Crystal & Symmetry & Functional & Result \\
\hline
LaFe2GeSi & I4mm & r²SCAN & n(La 5d) per atom summed over filled states 2.4; band center ε_5d − EF of occupied La states -2.63 eV; n(La 4f) per atom summed over filled states 0.2; band center ε_4f − EF of occupied La states -1.81 eV; n(Fe 3d) per atom summed over filled states 6.7; band center ε_3d − EF of occupied Fe states -2.63 eV \\
Fe4BaP12 & Im-3 & r²SCAN & n(Ba 5p) per atom summed over filled states 5.9; band center ε_5p − EF of occupied Ba states -12.47 eV; n(Fe 3d) per atom summed over filled states 7.0; band center ε_3d − EF of occupied Fe states -1.47 eV; n(P 3p) per atom summed over filled states 3.5; band center ε_3p − EF of occupied P states -3.90 eV \\
La6CN2F3 & C2/m & r²SCAN & n(La 5d) per atom summed over filled states 1.8; band center ε_5d − EF of occupied La states -2.31 eV; n(La 4f) per atom summed over filled states 0.2; band center ε_4f − EF of occupied La states -2.37 eV; n(C 2p) per atom summed over filled states 3.0; band center ε_2p − EF of occupied C states -1.95 eV \\
PmSmO2Cl2 & P4mm & r²SCAN & n(Cl 3p) per atom summed over filled states 5.5; centre of gravity of the occupied Cl 3p states with respect to the top of the valence band -1.98 eV \\
GaIn3Zr5 & P63/mcm & r²SCAN & n(Zr 4d) per atom summed over filled states 3.0; band center ε_4d − EF of occupied Zr states -1.40 eV; n(In 5s) per atom summed over filled states 1.1; band center ε_5s − EF of occupied In states -5.68 eV; n(In 5p) per atom summed over filled states 2.4; band center ε_5p − EF of occupied In states -1.85 eV \\
C13HF9N2 & P-1 & r2SCAN+rVV10 & n(F 2p) per atom summed over filled states 5.2; centre of gravity of the occupied F 2p states with respect to the top of the valence band -6.40 eV \\
In2ZnSc2 & Amm2 & r²SCAN & n(In 5p) per atom summed over filled states 2.7; band center ε_5p − EF of occupied In states -2.68 eV \\
RhPd2Se2 & Ibam & r²SCAN & n(Pd 4d) per atom summed over filled states 9.2; band center ε_4d − EF of occupied Pd states -2.88 eV; n(Rh 4d) per atom summed over filled states 8.2; band center ε_4d − EF of occupied Rh states -3.29 eV; n(Se 4p) per atom summed over filled states 4.2; band center ε_4p − EF of occupied Se states -5.07 eV \\
HgTi(AsO4)2 & C2/m & r²SCAN & n(Hg 5d) per atom summed over filled states 9.8; centre of gravity of the occupied Hg 5d states with respect to the top of the valence band -4.76 eV; n(Ti 3d) per atom summed over filled states 1.9; centre of gravity of the occupied Ti 3d states with respect to the top of the valence band -3.60 eV; n(As 4s) per atom summed over filled states 0.5; centre of gravity of the occupied As 4s states with respect to the top of the valence band -8.78 eV \\
LaP3O9 & C2221 & r²SCAN & n(La 5d) per atom summed over filled states 1.0; centre of gravity of the occupied La 5d states with respect to the top of the valence band -3.60 eV; n(La 4f) per atom summed over filled states 0.2; centre of gravity of the occupied La 4f states with respect to the top of the valence band -2.41 eV; n(P 3p) per atom summed over filled states 1.1; centre of gravity of the occupied P 3p states with respect to the top of the valence band -5.80 eV \\
Al3CoSc3Ge2 & P-62m & r²SCAN & n(Sc 3d) per atom summed over filled states 1.9; band center ε_3d − EF of occupied Sc states -2.33 eV; n(Co 3d) per atom summed over filled states 8.0; band center ε_3d − EF of occupied Co states -1.91 eV; n(Al 3p) per atom summed over filled states 2.3; band center ε_3p − EF of occupied Al states -3.87 eV \\
Ga3ZnPt2 & Pmc21 & r²SCAN & n(Ga 4p) per atom summed over filled states 2.3; band center ε_4p − EF of occupied Ga states -4.67 eV \\
In2Pd6P & P-62m & r²SCAN & n(P 3p) per atom summed over filled states 3.4; band center ε_3p − EF of occupied P states -5.38 eV \\
Al4CdPd5 & P4/mmm & r²SCAN & n(Pd 4d) per atom summed over filled states 9.4; band center ε_4d − EF of occupied Pd states -3.90 eV; n(Cd 4d) per atom summed over filled states 10; band center ε_4d − EF of occupied Cd states -9.26 eV; n(Al 3p) per atom summed over filled states 2.2; band center ε_3p − EF of occupied Al states -4.26 eV \\
SnCuBaAs2 & C2/m & r2SCAN+rVV10 & n(Sn 5p) per atom summed over filled states 2.5; n(As 4s) per atom summed over filled states 1.7; band center ε_4s − EF of occupied As states -10.70 eV; n(As 4p) per atom summed over filled states 4.1; band center ε_4p − EF of occupied As states -2.77 eV \\
MnTlTeO6 & P312 & r²SCAN & n(Tl 6s) per atom summed over filled states 1.3; band center ε_6s − EF of occupied Tl states -4.19 eV; n(Tl 6p) per atom summed over filled states 0.6; band center ε_6p − EF of occupied Tl states -4.88 eV; n(Mn 3d) per atom summed over filled states 4.8; band center ε_3d − EF of occupied Mn states -4.44 eV \\
C8H20Br2N2 & P21/c & r2SCAN+rVV10 & n(C 2p) per atom summed over filled states 3.0; centre of gravity of the occupied C 2p states with respect to the top of the valence band -5.66 eV; n(H 1s) per atom summed over filled states 0.6; centre of gravity of the occupied H 1s states with respect to the top of the valence band -5.63 eV; n(N 2p) per atom summed over filled states 2.4; centre of gravity of the occupied N 2p states with respect to the top of the valence band -6.48 eV \\
C12H10Cl3NO3S & P21/m & r2SCAN+rVV10 & n(C 2p) per atom summed over filled states 2.8; centre of gravity of the occupied C 2p states with respect to the top of the valence band -4.65 eV; n(H 1s) per atom summed over filled states 0.6; centre of gravity of the occupied H 1s states with respect to the top of the valence band -6.20 eV; n(O 2p) per atom summed over filled states 4.9; centre of gravity of the occupied O 2p states with respect to the top of the valence band -3.01 eV \\
HgK2I3Br & Ama2 & r2SCAN+rVV10 & n(Br 4p) per atom summed over filled states 5.7; centre of gravity of the occupied Br 4p states with respect to the top of the valence band -1.21 eV \\
Fe11VLa & Imm2 & r²SCAN & n(Fe 3d) per atom summed over filled states 6.7; band center ε_3d − EF of occupied Fe states -2.52 eV \\
GaPtSc2 & P21/m & r²SCAN & n(Sc 3d) per atom summed over filled states 1.8; band center ε_3d − EF of occupied Sc states -2.09 eV; n(Pt 5d) per atom summed over filled states 8.9; band center ε_5d − EF of occupied Pt states -3.77 eV; n(Ga 4s) per atom summed over filled states 1.3; band center ε_4s − EF of occupied Ga states -6.42 eV \\
LaIn2GaBr6 & R3 & r2SCAN+rVV10 & n(Ga 4s) per atom summed over filled states 1.9; centre of gravity of the occupied Ga 4s states with respect to the top of the valence band -3.09 eV; n(Ga 4p) per atom summed over filled states 0.9; n(Br 4p) per atom summed over filled states 5.4; centre of gravity of the occupied Br 4p states with respect to the top of the valence band -2.32 eV \\
Ru6VTa5 & Immm & r²SCAN & n(Ta 5d) per atom summed over filled states 3.8; band center ε_5d − EF of occupied Ta states -3.30 eV; n(V 3d) per atom summed over filled states 3.8; band center ε_3d − EF of occupied V states -1.70 eV; n(Ru 4d) per atom summed over filled states 7.3; band center ε_4d − EF of occupied Ru states -3.13 eV \\
La2MgIn3 & Fmmm & r²SCAN & n(La 5d) per atom summed over filled states 2.3; band center ε_5d − EF of occupied La states -1.61 eV; n(La 4f) per atom summed over filled states 0.1; band center ε_4f − EF of occupied La states -1.22 eV; n(In 5s) per atom summed over filled states 1.1; band center ε_5s − EF of occupied In states -5.72 eV \\